crystal; space group; functional; remark; result
TiN(100) [Fm-3m] grown on PtP2(100) [Pa-3]; -; r2SCAN+rVV10; this method failed a lab check: work of separation; work of interfacial separation 2.31 J/m²
CoRb3O3; P6_3/m, hexagonal; r2SCAN+U; -; "Curie point Tc 6.4 K; mean-field critical temperature 9.6 K; Weiss temperature θW 9.6 K; width of the magnon spectrum 2.9 meV; quadratic spin-wave dispersion coefficient 4.6 meV Å²; exchange stiffness constant 0.05 pJ/m"